DFT results

At the GGA-PBEsol level, double perovskite Ba2ZnMoO6 shows a bulk modulus B0 of 142 GPa.
At the r²SCAN level, ScAgZnIn [F-43m] shows a bulk modulus B0 of 90 GPa.